Calculated properties

crystal	space group	theory	result
YRhAg₂	I4/mmm, tetragonal	DFT-r2SCAN	ΔE_hull 23 meV per atom; cohesive energy 4.24 eV/atom; N(EF) 0.30 per eV per atom; γ_bare 2.88 mJ/(mol K²); calculated density 9.26 g/cc
Re₂MoTe₆	P6̄m2, hexagonal	PBEsol+DMFT	linear specific heat coefficient γ 12.825 mJ/(mol K²)
Tm2CdS4	Fd-3m	DFT-r2SCAN	Cv(50 K) 50.4 J/(mol K); Cv(100 K) 102.9 J/(mol K); Cv(200 K) 148.4 J/(mol K); Cv(298 K) 161.7 J/(mol K); Cv(600 K) 171.5 J/(mol K); Cv(1000 K) 173.6 J/(mol K)
Sn₂Te₂Se	R3̄m, rhombohedral	r2SCAN+rVV10	ΔE_hull 13 meV per atom; cohesive energy 3.22 eV/atom; N(EF) 0.40 per eV per atom; γ_bare 4.75 mJ/(mol K²); calculated density 6.37 g/cc; formation energy per atom including spin-orbit coupling -0.292 eV/atom